## Mg3PN (space group P4/mbm, #127), hole-type charge carriers
HSE06 + spin-orbit coupling results
S (600 K, doping 1e+18 cm⁻³): 580 μV/K
S (600 K, doping 1e+19 cm⁻³): 383 μV/K
S (600 K, doping 1e+20 cm⁻³): 197 μV/K
S (600 K, doping 1e+21 cm⁻³): 79 μV/K

## Sr2ZnRhO6 (space group I4/m, #87)
r2SCAN results
main component V_zz of the EFG tensor at Sr: -4.11 ×10²¹ V/m²
η_Q(Sr): 0.00
size of the Sr NMR quadrupolar coupling C_Q: 30.3 MHz
highest NQR transition frequency for Sr: 5.05 MHz
main component V_zz of the EFG tensor at Zn: 1.38 ×10²¹ V/m²
η_Q(Zn): 0.00